Within r²SCAN+U, neodymium orthoferrite perovskite (remark: 4f moments left out) is found to have a magnetic moment of 0.00 μB per atom.
strontium thioaluminate (SrAl₂S₄) in Fddd, No. 70 was studied in DFT-HSE06, where its magnetic moment equals 0.00 μB per atom.